{"compound": "FeSn2", "space_group": "C2/m", "method": "r2SCAN meta-GGA", "bulk modulus B [GPa]": 58}
{"compound": "Al2 Ba3 S6", "space_group": "C2/c, #15", "system": "300 K", "method": "r²SCAN+rVV10", "frequency below which phonons contribute 50% of κL [cm⁻¹]": 32, "frequency below which phonons contribute 90% of κL [cm⁻¹]": 98}
{"compound": "Cs1 Se3 Y1 Zn1", "space_group": "Cmcm, #63", "system": "300 K", "method": "r²SCAN+rVV10", "single-grain lattice thermal conductivity κl (a axis, 100 nm grain) [W/(m·K)]": 2.1, "b-axis κph within one 100 nm crystallite [W/(m·K)]": 0.59, "c-axis κph within one 100 nm crystallite [W/(m·K)]": 1.3}
{"compound": "As1 Au1 Cl6 Fr2", "space_group": "Fm-3m, #225", "method": "r²SCAN+rVV10", "⟨q_Bader⟩(Fr) [e]": 0.89, "⟨q_Bader⟩(Au) [e]": 0.52, "⟨q_Bader⟩(As) [e]": 1.24, "⟨q_Bader⟩(Cl) [e]": -0.59}
{"compound": "As4 Cl2 Cu2 S3", "space_group": "P2_1/m, #11", "method": "r²SCAN+rVV10 shifted to the HSE06 gap", "refractive index n (λ → ∞)": 2.61, "optical permittivity ε_opt": 6.82, "optical constant n at 589 nm": 2.83, "optical anisotropy Δn in the long-wavelength limit": 0.127, "Δn(589 nm)": 0.173, "direct optical absorption onset E_onset at 1 μm⁻¹ [eV]": 2.79}
{"compound": "Ir3 O18 Sm7", "space_group": "P2_1/c, #14", "system": "temperature: 300", "method": "Boltzmann equation in PET-OMat, on a structure that the potential relaxed and DFT didn't", "average lattice thermal conductivity at 300 K from the Boltzmann transport equation with a machine-learned potential [W/(m·K)]": 1.49, "lattice thermal conductivity along the most conductive direction at 300 K from the Boltzmann transport equation with a machine-learned potential [W/(m·K)]": 1.70, "lattice contribution to the thermal conductivity at 300 K, minimized over direction (Boltzmann equation, ML interatomic potential) [W/(m·K)]": 1.18, "ratio of maximum to minimum directional lattice thermal conductivity at 300 K from the Boltzmann transport equation with a machine learning interatomic potential": 1.45, "average lattice thermal conductivity without isotope scattering at 300 K from the Boltzmann transport equation with a machine-learned interatomic potential [W/(m·K)]": 1.50, "mode-averaged relative phonon linewidth ⟨Γ/ω⟩ (MLFF + BTE, 300 K) [%]": 3.35}
{"compound": "B1 S4 Sc5", "space_group": "I4/m, #87", "method": "r2SCAN meta-GGA", "G-modulus [GPa]": 74.3, "E [GPa]": 179, "ν": 0.21, "ρ_calc [g/cc]": 3.50, "modulus of hydrostatic compression [GPa]": 102, "universal anisotropy index (5G_V/GR + KV/KR − 6)": 0.24}
{"compound": "Se3 Sr1 Y2", "space_group": "P-3m1, #164", "method": "r²SCAN+rVV10", "bulk modulus B [GPa]": 70}
{"compound": "Ga2SeS", "space_group": "Pmn21", "system": "sheet, 1 layer", "method": "r²SCAN+D3(BJ)", "cleaving energy [J/m^2]": 0.3}
{"compound": "TlHIBr", "space_group": "R3m", "method": "r²SCAN+rVV10", "calculated direct gap Eg^dir [eV]": 3.68, "calculated Eg^SOC [eV]": 3.04}
{"compound": "Ag1 Bi2 O6 Pt1", "space_group": "R3, #146", "method": "r2SCAN meta-GGA", "plasma energy [eV]": 1.78, "rms electron group velocity at EF [×10⁵ m/s]": 1.98, "ρ·λ [×10⁻¹⁶ Ω m²]": 31.9, "min. plasma freq. [eV]": 1.63, "ωp,max [eV]": 1.86, "ρλ product along the best axis [×10⁻¹⁶ Ω m²]": 31.0}
{"compound": "LaTaN2O", "space_group": "Fmmm", "system": "+1.5% biaxial strain in the (001) plane", "method": "r2SCAN meta-GGA", "mean atomic volume [Å^3/atom]": 13}
{"compound": "Au5 Cr3", "space_group": "Cmmm, #65", "method": "DFT (PBEsol)", "remark": "not the ground state; doubtful: it relaxed to a cell whose proportions differ from the given one's by over 8%", "magnetic moment per atom [μ_B/atom]": 1.5}
{"compound": "WMoTe3Se", "space_group": "P-6m2", "system": "at 300 K", "method": "r²SCAN+rVV10", "median phonon group velocity (heat-carrying modes, minimum-κ direction) [km s⁻¹]": 1.3, "τ_median of heat carriers along the axis of smallest κ [ps]": 160}
{"compound": "scandium(III) telluride (Sc2Te3)", "space_group": "Fddd, #70", "system": "magnesium dopant on a scandium site (Mg_Sc), 16g (0.12, 0.12, 0.37)", "method": "HSE06 hybrid DFT", "(−1/0) level relative to the valence band maximum [eV]": 0.00, "(−1/0) level's depth below the conduction band minimum [eV]": 0.61}
{"compound": "Cl1 Te1 Tl3", "space_group": "C2/m, #12", "method": "r²SCAN+rVV10", "ΔE_hull [meV atom⁻¹]": 54, "cohesion energy [eV atom⁻¹]": 2.81, "ρ_calc [g/cc]": 7.85, "heat of formation with spin-orbit effects included [eV atom⁻¹]": -0.572}
{"compound": "Ga2 In1 Se1 Te2", "space_group": "Cm, #8", "system": "under biaxial strain of -1.5% in the (001) plane", "method": "HSE06+D3(BJ)", "calculated minimum direct band gap [eV]": 1.854}
{"compound": "Ag2 Cd1 S1 Sn1 Te3", "space_group": "Cm, #8", "method": "r²SCAN with spin–orbit coupling", "remark": "The undoped crystal's own electrons and holes change the coefficient by 10 μV/K or more up to 10¹⁸ per cm³ at 300 K, up to 10¹⁹ at 600 K and up to 10²⁰ at 900 K, and the second set's often at heavier doping and lower temperature too. Those values, of which some even have their sign reversed, hang on the gap, and on giving electrons and holes the same relaxation time. r2SCAN usually makes a gap too narrow. HSE06 gives these bands a gap of 0.57 eV", "intrinsic Seebeck coefficient along the direction of highest electrical conductivity at 300 K [μV K⁻¹]": -33, "intrinsic Seebeck coefficient along the direction of highest electrical conductivity at 600 K [μV K⁻¹]": 0, "intrinsic Seebeck coefficient along the direction of highest electrical conductivity at 900 K [μV K⁻¹]": 22, "thermopower S at 300 K (undoped, direction of second-highest electrical conductivity) [μV K⁻¹]": -244, "thermopower S at 600 K (undoped, direction of second-highest electrical conductivity) [μV K⁻¹]": -159, "thermopower S at 900 K (undoped, direction of second-highest electrical conductivity) [μV K⁻¹]": -135}
{"compound": "Ba2 O10 W3", "space_group": "C2/m, #12", "method": "r²SCAN+rVV10", "ΔEf [eV atom⁻¹]": -2.7}
{"compound": "Fe1 Ir1 O4", "space_group": "Cmmm, #65", "method": "r²SCAN+U", "calculated VBM–CBM gap [eV]": 0.0}
{"compound": "Au1 P2", "space_group": "C2/c, #15", "method": "r2SCAN meta-GGA", "ΔEf [eV atom⁻¹]": -0.1}
{"compound": "Re1 Sn1 Te4", "space_group": "C2/m, #12", "method": "r²SCAN+rVV10", "mean atomic volume [Å^3/atom]": 29}
{"compound": "Cd1 Mo6 Se8", "space_group": "R-3, #148", "method": "r2SCAN meta-GGA", "⟨V_Bader⟩(Cd) [Å3]": 20.2, "⟨V_Bader⟩(Mo) [Å3]": 14.1, "⟨V_Bader⟩(Se) [Å3]": 26.3}
{"compound": "Mg13 Sc3", "space_group": "Amm2, #38", "method": "r2SCAN meta-GGA", "elastic modulus c44 [GPa]": 39.6, "elastic modulus c55 [GPa]": 15.0, "elastic modulus c66 [GPa]": 42.5}
{"compound": "C6H14N2O9", "space_group": "C2/c", "method": "r²SCAN+rVV10", "ΔE_hull [meV atom⁻¹]": 101, "cohesion energy [eV atom⁻¹]": 4.48, "ρ_calc [g/cc]": 1.59}
{"compound": "Co1 F6 Li1 Pd1", "space_group": "P4_2nm, #102", "method": "r²SCAN+U", "magnetic moment per atom [μ_B/atom]": 0.0}
{"compound": "As1 B3 P1 Sb1", "space_group": "P3m1, #156", "method": "DFT (PBEsol)", "mean atomic volume [Å^3/atom]": 14}
{"compound": "Ca2Al2Te5", "space_group": "P-3m1", "system": "-0.8% biaxial strain in the (0001) plane", "method": "HSE06+D3", "calculated minimum direct band gap [eV]": 1.132, "strain energy Es [meV atom⁻¹]": 1.007, "average in-plane stress (tensile positive) [GPa]": -0.600}
{"compound": "Nb1 Pd8 Pt2 Ta1", "space_group": "C2/m, #12", "system": "under uniaxial strain of +3% in the [100] direction", "method": "HSE06 hybrid DFT", "density of states within about 0.4 eV of the Fermi energy [states/eV per atom]": 0.413, "strain energy Es [meV atom⁻¹]": 7.415, "axial stress under uniaxial loading (tensile positive) [GPa]": 4.993}
{"compound": "K2 Mg1 S4 Si1", "space_group": "I-42m, #121", "method": "r2SCAN meta-GGA", "lowest Γ-point phonon frequency excluding acoustic modes (imaginary reported as negative) [cm⁻¹]": 85.75, "mean clamped-ion dielectric constant": 3.797, "long-wavelength refractive index n∞ averaged over polarisation directions": 1.949, "refractive index difference ne − no": 0.096}
{"compound": "chromium(III) telluride (Cr2Te3)", "space_group": "P-31c, #163", "system": "(10-11)-oriented surface, terminated by half a layer of Cr over Te", "method": "r2SCAN meta-GGA", "scalar surface stress ½ Tr f (positive if tensile) [N/m]": 0.1}
{"compound": "trigonal Ac2O3 (01-11)/cubic Si (100) heterointerface", "method": "r²SCAN+rVV10 with HSE06 band edges", "VBM of the film relative to the substrate [eV]": -2.55, "CBM of the film relative to the substrate [eV]": 1.21}